[r2SCAN shifted to the HSE06 gap] rhombohedral HoZnPO (R-3m) (remark: 4f levels left out): calculated absorption edge offset above E_g = 0.83 eV, direct absorption edge (α = 10 μm⁻¹) = 3.44 eV, coefficient of direct absorption for 589 nm light = 0.071 per μm, theoretical maximum power conversion efficiency of a 0.5 μm thick solar cell from direct absorption = 8.0 %
[r2SCAN shifted to the HSE06 gap] NiCr2S4 (C2/m): calculated absorption edge offset above E_g = 0.07 eV, direct absorption edge (α = 10 μm⁻¹) = 1.71 eV, coefficient of direct absorption for 589 nm light = 25 per μm, theoretical maximum power conversion efficiency of a 0.5 μm thick solar cell from direct absorption = 28.4 %
[r2SCAN shifted to the HSE06 gap] Nd3CoAlS7 (P63) (remark: 4f levels left out): calculated absorption edge offset above E_g = 0.20 eV, direct absorption edge (α = 10 μm⁻¹) = 3.97 eV, coefficient of direct absorption for 589 nm light = 0.67 per μm, theoretical maximum power conversion efficiency of a 0.5 μm thick solar cell from direct absorption = 17.2 %
[r2SCAN+U shifted to the HSE06 gap] monoclinic Ba4ZrV3O12 (C2): calculated absorption edge offset above E_g = 0.31 eV, direct absorption edge (α = 10 μm⁻¹) = 2.91 eV, coefficient of direct absorption for 589 nm light = 0.00 per μm, theoretical maximum power conversion efficiency of a 0.5 μm thick solar cell from direct absorption = 9.1 %